r2SCAN meta-GGA gives tetragonal F₁₉Ga₃Sn₅ (space group No. 108) an E_above_hull of 6 meV per atom, a cohesion energy of 4.16 eV/atom, a ρ of 4.80 g/cm³ and a formation energy per atom including spin-orbit coupling of -2.614 eV/atom. r2SCAN meta-GGA predicts that monoclinic HgNpO₆Sr₂ (space group No. 12) has an E_above_hull of 62 meV per atom, a cohesion energy of 5.19 eV/atom, a ρ of 7.59 g/cm³ and a formation energy per atom including spin-orbit coupling of -2.672 eV/atom. r2SCAN meta-GGA predicts that Cs2Al2Si3O10 (space group Fdd2) has an E_above_hull of 13 meV per atom, a cohesion energy of 6.04 eV/atom and a ρ of 3.35 g/cm³. r2SCAN meta-GGA predicts that Ag2HgSiS4 (space group Pmn21) has an E_above_hull of 0.0 meV per atom, a cohesion energy of 3.26 eV/atom, a ρ of 5.31 g/cm³ and a formation energy per atom including spin-orbit coupling of -0.427 eV/atom.